Computed values

TiAl/CdTe(001) stack by r²SCAN with HSE06 band edges (remark: this method failed a lab check: a barrier's change between two contacts on one III–V crystal; this method failed a lab check: a barrier's change between two nitrides or other such compounds on Si or Ge) → electron injection barrier 0.460 eV, hole injection barrier 0.783 eV
delafossite PtCoO2(11-20)/SnSe(100) (Pnma) Schottky contact by r²SCAN+rVV10 with HSE06 band edges (remark: this method failed a lab check: a barrier's change between two metals on one substrate) → electron injection barrier 0.36 eV, hole injection barrier 0.62 eV
orthorhombic V2B3(010)/6H SiC(10-10) Schottky contact by r²SCAN+rVV10 with HSE06 band edges (remark: this method failed a lab check: a barrier's change between two metals on one substrate) → electron injection barrier 1.53 eV, hole injection barrier 1.38 eV
tetragonal CoPt(001)/cubic InP(100) Schottky contact by r²SCAN+rVV10 with HSE06 band edges (remark: this method failed a lab check: a barrier's change between two metals on one substrate) → electron injection barrier 0.73 eV, hole injection barrier 0.65 eV